First-principles data

According to r²SCAN, Rb2Pb(OH)6 in R-3 has a m_h (∥ ab) of 9.3 m0 and a hole effective mass along the c axis of 3.3 m0.

According to r²SCAN+rVV10, MgAu2HF11 in P21/c has a hole effective mass along [010] of 5.3 m0 and an effective mass of holes in a direction inclined at 8° to [101] of 15 m0.